Calculated properties

Q: What does r2SCAN meta-GGA give for Hf3TaGa2 (Fmm2, no. 42)?
A: The theoretical band gap is 0.00 eV.

Experiment gives CaSnO3 (orthorhombic perovskite, Pnma) a band gap of 4.4 eV.
Task: estimate the HSE06 hybrid DFT result for CaSnO3 (Imma, no. 74).
Answer: theoretical band gap 3.97 eV

Q: What does HSE06 hybrid DFT give for NaHgBiF6 (P3, no. 143)?
A: The theoretical band gap is 4.76 eV.

Q: What does r²SCANh give for Ca7Pd8ScTe8O48 (P1, no. 1)?
A: The theoretical band gap is 1.62 eV.